{"formula": "In3La", "sg": "No. 221", "xc": "vdW-DF2", "volume of the unit cell [Å³]": 123.4, "number of formula units Z": 1}
{"formula": "Cr4N3NaO2", "sg": "No. 166", "xc": "r²SCAN", "volume of the unit cell (hexagonal axes, Z = 3) [Å³]": 281.4}
{"formula": "S3Ti", "sg": "No. 11", "xc": "vdW-DF2", "volume of the unit cell (8 atoms) [Å³]": 166.2, "volume per atom [Å³]": 20.77}
{"formula": "AlCo3O6", "sg": "No. 7", "xc": "r²SCAN", "volume of the unit cell (20 atoms) [Å³]": 169.2, "volume per atom [Å³]": 8.460}
{"formula": "ordered Sr0.5Ca0.5TiO3", "sg": "No. 63", "xc": "GGA-PBE", "volume of the unit cell (40 atoms) [Å³]": 473.2, "volume per atom [Å³]": 11.83}
{"formula": "SrAuSi3", "sg": "I4mm", "xc": "HSE06+D3", "volume of the unit cell (Z = 2) [Å³]": 184.2}
{"formula": "Al3As2GaP2", "sg": "No. 38", "xc": "GGA-PBEsol", "volume of the unit cell [Å³]": 344.8, "number of formula units Z": 2}
{"formula": "KNO3", "sg": "R3m", "xc": "r²SCAN+rVV10", "volume of the unit cell (hexagonal axes) [Å³]": 213.6, "number of atoms in the cell": 15, "volume per atom [Å³]": 14.24}
{"formula": "Ga2V", "sg": "No. 141", "xc": "r²SCAN", "volume of the unit cell (24 atoms) [Å³]": 351.6}
{"formula": "FeNb3Se6", "sg": "No. 182", "xc": "r²SCAN", "volume of the unit cell [Å³]": 407.6, "number of formula units Z": 2, "volume per atom [Å³]": 20.38}
{"formula": "LuBi2O4I", "sg": "P4/mmm", "xc": "r²SCAN", "volume of the unit cell (8 atoms) [Å³]": 146.1, "volume per atom [Å³]": 18.26}
{"formula": "MoTa2W4", "sg": "No. 166", "xc": "HSE", "volume of the unit cell (hexagonal axes, 21 atoms) [Å³]": 341.9, "volume per atom [Å³]": 16.28}
{"formula": "PbZnSe2", "sg": "P-4m2", "xc": "GGA-PBEsol", "volume of the unit cell [Å³]": 118.2, "number of atoms in the cell": 4}
{"formula": "CsHf2LaS6", "sg": "No. 12", "xc": "r²SCAN", "volume of the unit cell [Å³]": 666.0, "number of formula units Z": 2, "volume per atom [Å³]": 33.30}
{"formula": "Nb3Pd", "sg": "No. 223", "xc": "HISS", "volume of the unit cell (Z = 2) [Å³]": 136.9, "volume per atom [Å³]": 17.12}
{"formula": "MoV2N", "sg": "P4/nmm", "xc": "GGA-PBEsol", "volume of the unit cell (8 atoms) [Å³]": 91.04}
{"formula": "Al2Ge2Se5", "sg": "No. 164", "xc": "rev-vdW-DF2", "volume of the unit cell (Z = 1) [Å³]": 197.8}
{"formula": "AlCN3Nb3", "sg": "No. 25", "xc": "PET-OMat-S (machine-learned potential)", "volume of the unit cell [Å³]": 85.32, "number of formula units Z": 1}
{"formula": "LuNbO4", "sg": "No. 115", "xc": "r²SCAN", "volume of the unit cell [Å³]": 67.29, "number of atoms in the cell": 6, "volume per atom [Å³]": 11.22}
{"formula": "Na4AgAu", "sg": "P4/mcc", "xc": "r²SCAN+rVV10", "volume of the unit cell (Z = 2) [Å³]": 302.5}
{"formula": "ReTc3O", "sg": "P-3m1", "xc": "r²SCAN", "volume of the unit cell (Z = 2) [Å³]": 135.3}
{"formula": "O6Pb2SnTi", "sg": "No. 123", "xc": "GGA-PBEsol", "volume of the unit cell [Å³]": 127.7, "number of atoms in the cell": 10}
{"formula": "Be4N4Th", "sg": "No. 65", "xc": "r²SCAN", "volume of the unit cell (Z = 2) [Å³]": 172.6, "volume per atom [Å³]": 9.590}
{"formula": "CoTa5", "sg": "No. 10", "xc": "GGA-PBEsol", "remark": "doubtful: it relaxed to a cell whose proportions differ from the given one's by over 8%", "volume of the unit cell [Å³]": 98.41, "number of atoms in the cell": 6}